BiGaTeO6 (space group P312), (0001) surface, ending in half a plane of Bi over 3 O, from the bulk band edges; r2SCAN; surface ionization energy: 5.33 eV
CdI2-type VI2 (space group P-3m1), (0001) surface, ending in I over V, from the bulk band edges; r²SCAN+U+rVV10; surface ionization energy: 5.78 eV
rhombohedral Ru3TiBa4O12 (space group #166), (01-12) slab, BaO termination above BaO, from the bulk band edges; HSE06; surface ionization energy: 2.87 eV
orthorhombic ordered GeS0.5Te0.5 (space group #26), two-dimensional structure, number of layers: 2; r²SCAN+rVV10 (remark: doubtful); surface ionization energy: 4.49 eV
Nb3TeI7 (space group P3m1), sheet, 2 layers; LDA (remark: doubtful); surface ionization energy: 4.49 eV
NbOI2 (space group C2), (401) surface, ending in I over I, NbO, I and NbO, from the bulk band edges; r²SCAN+rVV10; surface ionization energy: 5.76 eV
diamond cubic Si, (110) slab, Si termination above Si, from the bulk band edges; r2SCAN; surface ionization energy: 5.29 eV; vs measured: surface ionisation energy 5.3 eV (single crystal, (110) face, clean reconstructed surface)
triclinic BiCoO5As (space group #2), (010) slab, a half layer of O termination above Co, from the bulk band edges; r²SCAN+U; surface ionization energy: 6.78 eV
tetragonal GeTe2 (space group #122), (100) slab, a half layer of Te termination above Ge, from the bulk band edges; r²SCAN+rVV10; surface ionization energy: 4.74 eV
orthorhombic WV2O8 (space group #59), (001) slab; r²SCAN+rVV10; surface ionization energy: 8.64 eV
monoclinic PbMgBr4 (space group #10), two-dimensional structure, number of layers: 2; HSE06+D3; surface ionization energy: 7.22 eV
cubic Zn3Sb4O6F6 (space group #217), (310) slab, F (out of O2F2) termination above O (out of O2F2), Sb, Zn2F2, Sb, OF2 (out of O2F2) and ZnO2, from the bulk band edges; HSE06; surface ionization energy: 8.54 eV